Formula  Symmetry  Case  Method  Formation energy with Fermi level at valence band top (charge +1) [eV]  Formation energy with Fermi level at valence band top (charge 0) [eV]  Formation energy with Fermi level at valence band top (charge -1) [eV]
ordered AgInSe0.5S1.5  C2  F_Se center, in the growth that favours it most  r²SCAN+rVV10 with HSE06 band edges  0.41  1.73  3.06